TASK predicts that InCsC2S6 [R-3] has a directionally averaged hole effective mass (harmonic mean) of 1.555 m_e.

DFT-PBEsol predicts that K2Ge2Se5 [P21/c] (remark: doubtful) has a directionally averaged hole effective mass (harmonic mean) of 2.039 m_e.